Computed values

With SCAN, we obtain for Zr2N2Te (space group P-3m1) (remark: doubtful: it includes the strain energy of another functional's geometry) a relative energy E_rel (reference: P63/mmc structure) of 6.01 meV per atom.